Calculated properties

According to r2SCAN+DMFT at 600 K with no U on the anions and a fixed double counting, Mn$_3$LiAsTe$_3$ in R3m (double counting: fixed, bands: r2scan, kelvin: 600, wavelength: 5000) has a paramagnet's gap in DMFT's optics of 0.0 eV, a reflectance at 5000 nm by DMFT of 70 %, an absorption coefficient at 5000 nm by DMFT of 13.9 per μm, a weight of the conductivity under 0.5 eV by DMFT, as a share of the bands' of 52 %, a solar absorptance of a flat surface by DMFT of 63 % and a daylight transmittance of a metal's 10 nm film by DMFT of 50 %.

At the r2SCAN+DMFT at 600 K with J = 1.2 eV, no U on the anions and a fixed double counting level, FeN in F$\bar{4}$3m (j: 1.2, double counting: fixed, bands: r2scan, kelvin: 600, wavelength: 5000) (remark: as a metal, which may be false) shows a paramagnet's gap in DMFT's optics of 0.0 eV, a reflectance at 5000 nm by DMFT of 87 %, an absorption coefficient at 5000 nm by DMFT of 33.2 per μm, a weight of the conductivity under 0.5 eV by DMFT, as a share of the bands' of 90 %, a solar absorptance of a metal's flat surface by DMFT of 34 % and a daylight transmittance of a metal's 10 nm film by DMFT of 26 %.